Simulation summary

[r2SCAN] tetragonal MgNi4Al8 (space group I4/mmm): Fermi-level density of states = 0.33 per eV per atom
[r2SCAN] orthorhombic Ca2RhPdP2 (space group Pmc2_1): Fermi-level density of states = 0.44 per eV per atom
[r2SCAN+rVV10] orthorhombic Rb2SnSb (space group Pbcm): Fermi-level density of states = 0.12 per eV per atom
[r2SCAN] hexagonal CeRh6Ge4 (space group P-6m2): Fermi-level density of states = 0.57 per eV per atom
[r2SCAN] tetragonal MgPd4Zn5 (space group P4/mmm): Fermi-level density of states = 0.30 per eV per atom
[r2SCAN] tetragonal BaNi8P4 (space group I4/m): Fermi-level density of states = 0.57 per eV per atom
[r2SCAN] tetragonal Y4ZrAs5 (space group I4/m): Fermi-level density of states = 0.21 per eV per atom
[r2SCAN+U] orthorhombic Y2CoO5 (space group Pnma): Fermi-level density of states = 0.11 per eV per atom
[r2SCAN] tetragonal Ca5Ni3 (space group I4/mcm): Fermi-level density of states = 0.61 per eV per atom
[r2SCAN] tetragonal Sc4FeRu (space group P4/mmm): Fermi-level density of states = 0.58 per eV per atom
[r2SCAN] La2Pt6ZnP (space group Pmmn): Fermi-level density of states = 0.53 per eV per atom
[r2SCAN] tetragonal WCo2Ni (space group I4/mmm): Fermi-level density of states = 0.67 per eV per atom
[r2SCAN] monoclinic Cr7Se8 (space group C2/m): Fermi-level density of states = 0.36 per eV per atom
[r2SCAN] tetragonal Ti2Pd9Sn (space group P4/mmm): Fermi-level density of states = 0.14 per eV per atom
[r2SCAN] tetragonal AcRhSiN (space group P4/nmm): Fermi-level density of states = 0.28 per eV per atom
[r2SCAN+rVV10] BaAgBi (space group P63/mmc): Fermi-level density of states = 0.004 per eV per atom